{"compound": "KBa2InS4", "space_group": "Ama2", "method": "DFT-r2SCAN", "total moment μ_tot [μB per formula unit]": 0.00}
{"compound": "tetragonal RaVN2F4", "space_group": "I-4m2, No. 119", "method": "DFT-HSE06", "total moment μ_tot [μB per formula unit]": 0.00}
{"compound": "CoNi3Ag4Cu8", "space_group": "P3m1", "method": "DFT-PBEsol", "remark": "another spin order may be lower", "total moment μ_tot [μB per formula unit]": 2.80}
{"compound": "orthorhombic Sc3TaO7", "space_group": "Amm2, No. 38", "method": "DFT-r2SCAN", "total moment μ_tot [μB per formula unit]": 0.00}
{"compound": "hexagonal MgFe2", "space_group": "P63/mmc, No. 194", "method": "MGGAC", "total moment μ_tot [μB per formula unit]": 5.03}
{"compound": "monoclinic Ba2LaNbO6", "space_group": "P21/c, No. 14", "method": "DFT-r2SCAN", "total moment μ_tot [μB per formula unit]": 0.00}
{"compound": "orthorhombic Hf3RuRh4", "space_group": "Pbam, No. 55", "method": "DFT-PBEsol", "total moment μ_tot [μB per formula unit]": 0.00}
{"compound": "AuCu3-type YIn3", "space_group": "Pm-3m, No. 221", "method": "DFT-r2SCAN", "total moment μ_tot [μB per formula unit]": 0.00}
{"compound": "rhombohedral BaSr2(AsO4)2", "space_group": "R-3m, No. 166", "method": "DFT-HSE06", "total moment μ_tot [μB per formula unit]": 0.00}
{"compound": "orthorhombic CoFe4Te4", "space_group": "Pmm2, No. 25", "method": "DFT-r2SCAN", "total moment μ_tot [μB per formula unit]": 0.00}
{"compound": "MnPd2F6", "space_group": "P42/mnm", "method": "DFT-HSE06", "total moment μ_tot [μB per formula unit]": 1.00}
{"compound": "orthorhombic NaLaAs2", "space_group": "Cmcm, No. 63", "method": "DFT-PBE", "total moment μ_tot [μB per formula unit]": 0.00}
{"compound": "hexagonal Sm2Bi", "space_group": "P-62m, No. 189", "method": "DFT-r2SCAN", "remark": "4f moments left out", "total moment μ_tot [μB per formula unit]": 1.22}
{"compound": "monoclinic LuV3O9", "space_group": "P21/m, No. 11", "method": "DFT-r2SCAN", "total moment μ_tot [μB per formula unit]": 0.00}
{"compound": "hexagonal Lu3Fe6Ni2Tl", "space_group": "P63/mmc, No. 194", "method": "DFT-PBE", "remark": "another spin order may be lower", "total moment μ_tot [μB per formula unit]": 12.7}
{"compound": "cubic UCo2", "space_group": "Fd-3m, No. 227", "method": "DFT-PBEsol", "remark": "doubtful", "total moment μ_tot [μB per formula unit]": 0.61}
{"compound": "monoclinic Ra6Pr2Co4O15", "space_group": "Cc, No. 9", "method": "DFT-r2SCAN", "remark": "4f moments left out; the magnetic order is undecided", "total moment μ_tot [μB per formula unit]": 8.00}
{"compound": "rhombohedral Cu5Co3GaAlO10", "space_group": "R3m, No. 160", "method": "r²SCAN+U", "total moment μ_tot [μB per formula unit]": 0.00}
{"compound": "tetragonal MnAg3Se4", "space_group": "I-42m, No. 121", "method": "AM05", "total moment μ_tot [μB per formula unit]": 2.10}
{"compound": "orthorhombic SrRuO3", "space_group": "Imma, No. 74", "method": "SCAN", "total moment μ_tot [μB per formula unit]": 0.00}
{"compound": "ZrSe4", "space_group": "P4/mcc", "method": "r²SCAN+rVV10", "total moment μ_tot [μB per formula unit]": 0.00}
{"compound": "orthorhombic LiBi3O4Br2", "space_group": "Amm2, No. 38", "method": "optB86b-vdW", "total moment μ_tot [μB per formula unit]": 0.00}
{"compound": "monoclinic Co(NO3)2·2H2O", "space_group": "P21/c, No. 14", "method": "r²SCAN+U", "total moment μ_tot [μB per formula unit]": 0.00}
{"compound": "K2PtCl6-type Rb2PbCl6", "method": "DFT-PBE", "total moment μ_tot [μB per formula unit]": 0.00}